DFT results

According to r²SCAN+rVV10, Pb2SiS4 [Fddd] has a magnetic moment of 0.00 μB/formula unit.
According to r²SCAN+rVV10, the Li-Ca-Rh-Ga compound Li2CaRh2Ga2 [R-3m] has a magnetic moment of 0.00 μB/formula unit.